With HSE, we obtain for CaCr2O5 in P21/m (remark: not the ground state) a total spin moment of 0.00 μB/formula unit.